Sn₄PtPd₂ (#166)
functional: r2SCAN meta-GGA
density of states at the Fermi energy: 0.32 per eV per atom

ZrRhSr₂O₆ (#12)
functional: HSE06 hybrid DFT
calculated band-gap energy: 0.52 eV

Ac₂SrH₄S₂ (#139), at T = 300 K
functional: r2SCAN meta-GGA
median v_g (heat carriers, highest-κ direction): 1.7 km s⁻¹
median heat-carrier lifetime in the most thermally conductive direction: 23 ps

Pd₃NbMg₂ (#123)
functional: r2SCAN meta-GGA
450 nm reflectance: 57 %
550 nm reflectance: 57 %
633 nm reflectance: 67 %
650 nm reflectance: 67 %